Compound  Space group  Theory  Result
Mg2HgZnS4  P3m1  DFT-r2SCAN  unit-cell volume 181.3 Å³; number of formula units Z 1
TiAl2  P-3m1  DFT (LDA)  conventional cell volume (Z = 1) 47.16 Å³
BaInTeO6  P312  MACE-MPA-0 (machine-learned potential)  volume of the unit cell (Z = 1) 156.1 Å³; volume per atom 17.34 Å³
KScTe2  R-3m  DFT-PBE  cell volume (hexagonal axes) 396.1 Å³; number of atoms in the cell 12
ordered Hf0.5Ti0.5O2  P-4m2  DFT-PBE  unit cell volume (6 atoms) 64.47 Å³; volume per atom 10.75 Å³
YRhBC  P4/nmm  DFT-PBEsol  unit cell volume 103.6 Å³; number of atoms in the cell 8; volume per atom 12.95 Å³
B2 rubidium chloride  -  DFT-PBE  unit cell volume 64.34 Å³; number of formula units Z 1
ordered Sc3Ga0.5Al0.5  P-6m2  MACE-MPA-0 (machine-learned potential)  volume of the conventional unit cell (8 atoms) 170.9 Å³
ordered In1.25Al0.75NP  P3m1  PET-OMAD-S+D3(BJ) (machine-learned potential)  volume of the unit cell (16 atoms) 285.0 Å³
Au8In3Sn  R3m  optPBE-vdW  cell volume V (hexagonal axes, 36 atoms) 776.7 Å³; volume per atom 21.57 Å³
NaInBr4  R-3m  DFT-PBE  cell volume V (hexagonal axes, 18 atoms) 548.8 Å³
ReCu4In  F-43m  DFT (LDA)  cell volume V (Z = 4) 305.0 Å³; volume per atom 12.71 Å³